Simulation summary

crystal; symmetry; system; theory; result
ThZr₂GeO₈; I4̄2m; -; an independent-particle absorption spectrum (r2SCAN, shifted to HSE06's gap); "electronic contribution to the relative permittivity at the independent-particle level 4.19; zero-frequency birefringence at the independent-particle level 0.085; n(0) (IPA) 2.05; birefringence at 589 nm (if below the direct band gap) 0.092; refractive index at 589 nm (for photon energies below the direct gap) 2.08; spread in the absorption edge across light polarizations 0.08 eV"
beryllium polyphosphate; C2/m; -; r2SCAN+rVV10; ε(0) 3.6
Mg5Ag; P-62m; no spin; r2SCAN; enthalpy of formation -0.06 eV atom⁻¹
NbTc intermetallic; Pm3̄m; (211) surface; r2SCAN; specific surface energy 3.08 J/m²
iron gallium sulfide (Fe₂Ga₂S₅); P6₃/mmc; -; r2SCAN+rVV10; "mass per unit volume 4.02 g cm⁻³; decomposition energy ΔEd (compound minus competing phases) 36 meV/atom; cohesive energy 4.13 eV atom⁻¹"
mercury zinc selenide (HgZnSe₂); P3m1; in the unit cell of HgZnS₂; PBEsol; "⟨dNN⟩ 2.384 angstrom; mean Se-site bond distance (CN = 4) 2.442 angstrom"
silver manganese fluoride (Ag₃Mn₂F₇); I4/mmm; -; r2SCAN+U; "highest magnetic moment on any atom 4.17 μ_B; magnetization 0.00 T; energetic preference for ferromagnetism over the lowest-lying alternative ordering -29 meV per magnetic atom"
KSrNbTcO₆; P4/nmm; -; r2SCAN; enthalpy of formation -2.62 eV atom⁻¹
actinium(III) chloride; P6₃/m; -; r2SCAN, on the structure from r2SCAN+rVV10, of the electrons alone; "refractive index n (r2SCAN) 1.807; r2SCAN birefringence 0.063"
K2SrC2O6; R-3m; -; PBEsol; ε(0) 7.2
thallium gold selenide (TlAuSe₃); C2/c; -; r2SCAN+rVV10; cell volume per atom 27.2 Å3/atom
BeZnSeTe; P3m1; -0.5% (0001) biaxial strain; PBE; calculated Eg 1.45 eV